Calculated properties

With PBEsol, we obtain for NaPdH2 in P4/mmm a cell volume (4 atoms) of 42.80 Å³. Calculations on MgAg2SiTeS3 in No. 8 with PET-MAD-S 1.6+D3(BJ) (machine-learned potential) yield a volume of the conventional unit cell (Z = 2) of 369.7 Å³. With MACE-MPA-0 (machine-learned potential), we obtain for MnCoZn4 in No. 71 a conventional cell volume of 161.8 Å³ and a number of formula units Z of 2. With r2SCAN, we obtain for stumpflite (PtSb) a unit cell volume of 83.60 Å³, a number of formula units Z of 2 and a volume per atom of 20.90 Å³. With SCAN, we obtain for beta-NaFeO2-type lithium indium disulfide a cell volume V of 362.9 Å³, a number of atoms in the cell of 16 and a volume per atom of 22.68 Å³. With AM05, we obtain for Pd2Ni2GeSi3 in No. 6 a unit cell volume (8 atoms) of 108.3 Å³. Calculations on TaVO4 in No. 65 with r²SCAN+U yield a conventional cell volume of 133.4 Å³ and a number of atoms in the cell of 12. Calculations on HfSnAs2 in No. 187 with r2SCAN yield a unit cell volume (Z = 2) of 184.8 Å³. Calculations on SrCaTa2O6 in No. 121 with PBEsol yield a unit cell volume of 251.7 Å³, a number of formula units Z of 2 and a volume per atom of 12.59 Å³. With PBEsol, we obtain for Al2BN3 in No. 156 a unit cell volume of 108.5 Å³ and a number of atoms in the cell of 12. With optB88-vdW, we obtain for rock-salt europium monotelluride in No. 225 a cell volume V (Z = 4) of 275.4 Å³. Calculations on BiAuO2 in P21/m with r2SCAN yield a cell volume V of 140.2 Å³ and a number of atoms in the cell of 8.